Computed values

Calculations on LiCsI$_2$ (No. 129) with MS0 yield a formation energy of -1.59 eV per atom. Calculations on RhWNb$_4$ (No. 10) with r2SCAN yield a Nb 4d electron count per atom (filled states) of 4.2, an E$_F$-referenced center of mass of the occupied Nb 4d partial DOS of -2.28 eV, a W 5d electron count per atom (filled states) of 4.9, an E$_F$-referenced center of mass of the occupied W 5d partial DOS of -2.31 eV, a Rh 4d electron count per atom (filled states) of 8.2 and an E$_F$-referenced center of mass of the occupied Rh 4d partial DOS of -3.30 eV.